Computed values

compound; space group; system; functional; remark; result
Cu3Rh3S8; R-3m; -; DFT (r2SCAN); -; "states at the Fermi level per eV per atom of its element (Cu 3d) 0.71; states at the Fermi level per eV per atom of its element (Rh 4d) 0.82; states at the Fermi level per eV per atom of its element (S 3p) 0.91"
(001)-oriented LaMgPtGe2 surface; I-4m2, No. 119; a half-occupied layer of Ge termination above La; DFT (r2SCAN); -; work function 3.98 eV
Ag3TiF7; R3m, No. 160; -; DFT (r2SCAN); -; bulk modulus 70 GPa
NbHTeS; R3m; -; r²SCAN+rVV10; -; "energy above hull 8 meV/atom; cohesive energy 4.44 eV/atom; density 5.95 g/cm³; formation energy with spin-orbit coupling -0.766 eV/atom"
Pb2Ti3O8; C2/m; interstitial Ti; r²SCAN+rVV10 with HSE06 band edges; further charges may be stable; "zero phonon line (hole capture at charge +3) 1.94 eV; relaxation energy (hole capture at charge +3) 0.65 eV; mean phonon energy (hole capture at charge +3) 69 meV; lower bound on the Huang Rhys factor (hole capture at charge +3) 9.4; classical barrier to nonradiative capture (hole capture at charge +3) 0.64 eV; emission peak if radiative (hole capture at charge +3) 1.29 eV"
ordered SnTe0.25S1.75; R3m, No. 160; -; r²SCAN+rVV10; -; energy of formation -0.20 eV per atom
Ti2Pd4Zn3; C2/m; -; DFT (r2SCAN); -; "states at the Fermi level per eV per atom of its element (Ti 3d) 1.19; states at the Fermi level per eV per atom of its element (Pd 4d) 0.16; states at the Fermi level per eV per atom of its element (Zn 3d) 0.009"
SrRh4Sn6; I-42m, No. 121; -; DFT (r2SCAN); -; energy of formation -0.59 eV per atom
Mg2Zr2Pt3; R3m, No. 160; -; DFT (r2SCAN); -; "reflectance (450 nm) 47 %; reflectance (550 nm) 49 %; reflectance (633 nm) 52 %; reflectance (650 nm) 53 %"
NaNp2F8; P-1, No. 2; -; DFT (r2SCAN); -; net moment 0.64 μB per atom
(0001)-oriented Nd3BiO6 surface; R-3, No. 148; -; DFT (r2SCAN); 4f levels left out; surface ionization energy 3.90 eV
Fm-3m TiN(100) on Pm-3m BaZrO3(100), fit 2; -; -; r²SCAN+rVV10 with HSE06 band edges; this method failed a lab check: a barrier's change between two metals on one substrate; "electron barrier 0.390 eV; hole barrier 4.29 eV"